Mo5Ge [Cmmm] was studied in SevenNet-l3i5 (machine-learned potential), where its unit cell volume equals 187.9 Å³ and its number of atoms in the cell equals 12.
Within PET-OMat-S (machine-learned potential), Ta$_{2}$WMo$_{2}$ [I4mm, no. 107] is found to have a unit cell volume of 167.1 Å³ and a number of formula units Z of 2.
Pd$_{2}$InCu$_{3}$ [P4/mmm, no. 123] was studied in HSE, where its unit cell volume (6 atoms) equals 87.33 Å³ and its volume per atom equals 14.55 Å³.
Pb$_{3}$CoTa$_{2}$O$_{9}$ [Cmm2, no. 35] was studied in PBE+U, where its unit cell volume equals 414.0 Å³, its number of formula units Z equals 2 and its volume per atom equals 13.80 Å³.
In$_{4}$SnS$_{3}$ [I4/mmm, no. 139] was studied in PET-MAD-S 1.6 (machine-learned potential), where its unit cell volume (16 atoms) equals 377.1 Å³.
ordered Hf$_{0.5}$Ti$_{0.5}$C [R$\bar{3}$m, no. 166] was studied in GGA-PBE, where its unit cell volume (hexagonal axes, 12 atoms) equals 137.3 Å³.
InGaS$_{3}$ [P6$_{1}$, no. 169] was studied in r²SCAN, where its unit cell volume (Z = 6) equals 716.3 Å³.
Within PET-MAD-S 1.6 (machine-learned potential), Y$_{2}$ScAlN$_{4}$ [Pmmm, no. 47] is found to have a unit cell volume of 100.5 Å³ and a number of formula units Z of 1.
Within GGA-PBEsol, HfSn$_{3}$S$_{5}$Se$_{3}$ [R3m, no. 160] is found to have a unit cell volume (hexagonal axes) of 871.7 Å³ and a number of formula units Z of 3.
Within GGA-PBE, Ca$_{2}$Mn$_{3}$O$_{8}$ [C2/m, no. 12] is found to have a unit cell volume (Z = 2) of 305.0 Å³.
Within optB88-vdW, Mo2CrTaN4 [P-3m1] is found to have a unit cell volume (8 atoms) of 79.17 Å³ and a volume per atom of 9.896 Å³.
LaIr4Ge6 [I-42m] was studied in GGA-PBEsol, where its unit cell volume equals 394.9 Å³, its number of formula units Z equals 2 and its volume per atom equals 17.95 Å³.
BaCa3Zn4Sn4 [C2/m] was studied in PET-OMat-S (machine-learned potential), where its unit cell volume equals 643.5 Å³ and its number of formula units Z equals 2.
Within r²SCAN, TbAgTe$_{2}$ [P$\bar{4}$2$_{1}$m, no. 113] is found to have a unit cell volume of 239.8 Å³ and a number of atoms in the cell of 8.
Ba$_{2}$H$_{3}$Cl [P$\bar{3}$m1, no. 164] was studied in r2SCAN+rVV10, where its unit cell volume (Z = 1) equals 121.0 Å³.
half-Heusler NiMnSb was studied in r²SCAN, where its unit cell volume equals 204.5 Å³ and its number of atoms in the cell equals 12.